At the r²SCAN+U level, CsGdNiO₃ (Cmcm) shows an energy above hull of 97 meV/atom and a density of 5.95 g/cm³. According to r²SCAN+rVV10, AgCrO₄ (P2₁/c) has an energy above hull of 66 meV/atom, a cohesive energy of 4.28 eV/atom and a density of 4.70 g/cm³.